First-principles data

Q: What does r2SCAN give for RhPt2Ga8 in C2/m?
A: The Vzz(Rh) is 4.86 ×10²¹ V/m² and the EFG asymmetry parameter η at the Rh site is 0.30.

Task: estimate the SG4 result for MgPb4SSe4 in I4/m ((001) biaxial strain, ε = +1%) (remark: doubtful: the k-points may have missed a band edge, or a crossing of bands).
Answer: computed minimum direct energy gap 0.844 eV

Task: estimate the r2SCAN+rVV10 shifted to the HSE06 gap result for Cs3Al2As3 in P21/m.
Answer: refractive index at 589 nm nearly normal to the bc plane 2.82, principal refractive index at 589 nm (axis inclined 5° to c) 2.99 and nb(589 nm) 3.12

Task: estimate the r2SCAN with HSE06 band edges result for Zr on Y's site in YB3O6 in Ibam (in the growth that favours it most).
Answer: formation energy (EF = Eg/2) 0.74 eV